C14H12BrNO2 in Pc / r2SCAN+rVV10 / occupation n_2p per C atom: 2.7 / band center ε_2p − E_VBM of occupied C states: -5.46 eV / occupation n_1s per H atom: 0.6 / band center ε_1s − E_VBM of occupied H states: -6.31 eV / occupation n_2p per O atom: 4.4 / band center ε_2p − E_VBM of occupied O states: -5.04 eV
Ba3Si2B6O16 in No. 2 / r²SCAN / occupation n_2p per O atom: 5.1 / band center ε_2p − E_VBM of occupied O states: -3.05 eV
MgHgZnF6 in P-31c / r²SCAN / occupation n_5d per Hg atom: 9.9 / band center ε_5d − E_VBM of occupied Hg states: -3.58 eV / occupation n_3d per Zn atom: 10 / band center ε_3d − E_VBM of occupied Zn states: -2.90 eV / occupation n_2p per F atom: 5.8 / band center ε_2p − E_VBM of occupied F states: -2.63 eV
CdCu4Er in No. 216 / r²SCAN / occupation n_5d per Er atom: 2.7 / occupied Er 5d band center relative to the Fermi level: -2.75 eV / occupation n_3d per Cu atom: 9.8 / occupied Cu 3d band center relative to the Fermi level: -3.13 eV / occupation n_4d per Cd atom: 9.9 / occupied Cd 4d band center relative to the Fermi level: -9.19 eV
Al7S10 in No. 155 / r²SCAN / occupation n_3p per Al atom: 1.6 / occupation n_3p per S atom: 4.7 / band center ε_3p − E_VBM of occupied S states: -2.78 eV
LaYFe2Si4 in Pm / r²SCAN / occupation n_5d per La atom: 2.5 / occupied La 5d band center relative to the Fermi level: -2.76 eV / occupation n_4f per La atom: 0.2 / occupied La 4f band center relative to the Fermi level: -1.87 eV / occupation n_4d per Y atom: 2.2 / occupied Y 4d band center relative to the Fermi level: -2.69 eV
InBaKAs2 in No. 12 / r2SCAN+rVV10 / occupation n_5p per In atom: 1.8 / occupation n_4s per As atom: 1.7 / band center ε_4s − E_VBM of occupied As states: -9.81 eV / occupation n_4p per As atom: 4.3 / band center ε_4p − E_VBM of occupied As states: -1.58 eV
LaAuZn2Ga in Imm2 / r²SCAN / occupation n_5d per La atom: 2.4 / occupied La 5d band center relative to the Fermi level: -2.08 eV / occupation n_4f per La atom: 0.2 / occupied La 4f band center relative to the Fermi level: -1.67 eV / occupation n_5d per Au atom: 9.6 / occupied Au 5d band center relative to the Fermi level: -4.83 eV
ordered Zr0.5Ti0.5O2 in No. 88 / r²SCAN / occupation n_4d per Zr atom: 1.7 / band center ε_4d − E_VBM of occupied Zr states: -3.43 eV / occupation n_3d per Ti atom: 2.0 / band center ε_3d − E_VBM of occupied Ti states: -3.03 eV / occupation n_2p per O atom: 4.9 / band center ε_2p − E_VBM of occupied O states: -2.39 eV
VAl2La3O9 in No. 12 / r2SCAN+U / occupation n_5d per La atom: 1.1 / band center ε_5d − E_VBM of occupied La states: -4.70 eV / occupation n_4f per La atom: 0.2 / band center ε_4f − E_VBM of occupied La states: -3.63 eV / occupation n_3p per Al atom: 0.6 / band center ε_3p − E_VBM of occupied Al states: -5.94 eV
AlCu7 in No. 225 / r²SCAN / occupation n_3d per Cu atom: 9.8 / occupied Cu 3d band center relative to the Fermi level: -3.22 eV / occupation n_3p per Al atom: 2.9 / occupied Al 3p band center relative to the Fermi level: -4.17 eV
TaAlBa2S6 in No. 166 / r²SCAN / occupation n_5p per Ba atom: 6.0 / band center ε_5p − E_VBM of occupied Ba states: -12.82 eV / occupation n_3p per Al atom: 1.8 / occupation n_5d per Ta atom: 3.6 / occupation n_3p per S atom: 4.9 / band center ε_3p − E_VBM of occupied S states: -2.60 eV
CrVC in No. 43 / r²SCAN / occupation n_3d per V atom: 3.9 / occupied V 3d band center relative to the Fermi level: -2.48 eV / occupation n_3d per Cr atom: 5.0 / occupied Cr 3d band center relative to the Fermi level: -2.64 eV / occupation n_2p per C atom: 3.3 / occupied C 2p band center relative to the Fermi level: -4.83 eV
ordered V3Ga0.5Al0.5 in No. 38 / r²SCAN / occupation n_3p per Al atom: 2.6 / occupied Al 3p band center relative to the Fermi level: -2.63 eV
AmBaKO4 in No. 107 / r²SCAN / occupation n_5f per Am atom: 5.8 / band center ε_5f − E_VBM of occupied Am states: -1.32 eV / occupation n_2p per O atom: 4.8 / band center ε_2p − E_VBM of occupied O states: -2.39 eV
MgCuAg2Ba2F14 in No. 2 / r2SCAN+U / occupation n_2p per F atom: 5.7 / band center ε_2p − E_VBM of occupied F states: -2.51 eV
Ga2Zn2AgCa in No. 164 / r²SCAN / occupation n_4p per Ga atom: 3.1 / occupied Ga 4p band center relative to the Fermi level: -2.72 eV
Pd4AuIn in C2/m / r²SCAN / occupation n_4d per Pd atom: 9.4 / occupied Pd 4d band center relative to the Fermi level: -2.39 eV / occupation n_5d per Au atom: 9.7 / occupied Au 5d band center relative to the Fermi level: -4.35 eV / occupation n_5s per In atom: 1.1 / occupied In 5s band center relative to the Fermi level: -6.42 eV
C11H8ClN5O7 in No. 2 / r2SCAN+rVV10 / occupation n_2p per N atom: 2.6 / band center ε_2p − E_VBM of occupied N states: -7.26 eV / occupation n_3p per Cl atom: 5.0 / band center ε_3p − E_VBM of occupied Cl states: -3.92 eV
Fe2YAsN in No. 63 / r²SCAN / occupation n_4p per As atom: 3.9 / occupied As 4p band center relative to the Fermi level: -5.08 eV / occupation n_2p per N atom: 4.3 / occupied N 2p band center relative to the Fermi level: -4.87 eV
SnMnF6 in No. 225 / r2SCAN+U / occupation n_3d per Mn atom: 5.1 / band center ε_3d − E_VBM of occupied Mn states: -1.60 eV / occupation n_5s per Sn atom: 0.5 / band center ε_5s − E_VBM of occupied Sn states: -8.40 eV / occupation n_5p per Sn atom: 0.6 / band center ε_5p − E_VBM of occupied Sn states: -5.81 eV
RuTa3 in No. 63 / r²SCAN / occupation n_5d per Ta atom: 4.0 / occupied Ta 5d band center relative to the Fermi level: -2.34 eV / occupation n_4d per Ru atom: 7.2 / occupied Ru 4d band center relative to the Fermi level: -3.09 eV
CeMgSbN in P4/nmm / r²SCAN / occupation n_5d per Ce atom: 1.8 / band center ε_5d − E_VBM of occupied Ce states: -3.03 eV / occupation n_4f per Ce atom: 1.0 / band center ε_4f − E_VBM of occupied Ce states: -1.68 eV / occupation n_5s per Sb atom: 1.7 / band center ε_5s − E_VBM of occupied Sb states: -9.14 eV
C9H15N3O in P-1 / r2SCAN+rVV10 / occupation n_2p per C atom: 2.8 / band center ε_2p − E_VBM of occupied C states: -5.30 eV / occupation n_1s per H atom: 0.7 / band center ε_1s − E_VBM of occupied H states: -5.48 eV / occupation n_2p per O atom: 4.7 / band center ε_2p − E_VBM of occupied O states: -2.89 eV